[r2SCAN+rVV10] TmOI (001) covered by Sb₂Te₃ (0001): work of separation = 0.23 J/m², shortest distance across = 4.07 Å, interface dipole = 0.10 eV